Calculated properties

Ca₃Fe₂Ge₇ (Cmmm); r²SCAN; unit cell volume (Z = 2) 465.1 Å³
CaLa₂Ga₃ (P4/mmm); r2SCAN+SOC; unit cell volume (Z = 1) 155.9 Å³